DFT results

Task: estimate the PBE result for AlIn₅Sb₆ in P3m1, trigonal.
Answer: unit cell volume 425.3 Å³ and number of formula units Z 1

Task: estimate the LDA result for ZrSc₂Mg in P4mm, tetragonal.
Answer: unit cell volume (4 atoms) 87.50 Å³ and volume per atom 21.88 Å³

Q: What does r2SCAN+rVV10 give for Cu₄KSe₄ in Fm3̄, cubic?
A: The unit cell volume (Z = 12) is 2422 Å³ and the volume per atom is 22.43 Å³.

Q: What does HSE06 give for In2Ga2Se3S in Pm (remark: doubtful: the cell may not be fully relaxed)?
A: The unit cell volume is 249.1 Å³ and the number of atoms in the cell is 8.